DFT results

Q: What does DFT-LDA give for tetragonal Rh2CuAl in P4/mmm?
A: The cell volume V (4 atoms) is 50.25 Å³ and the volume per atom is 12.56 Å³.

Task: estimate the rev-vdW-DF2 result for TaGe2 in P6222.
Answer: cell volume V 149.7 Å³ and number of formula units Z 3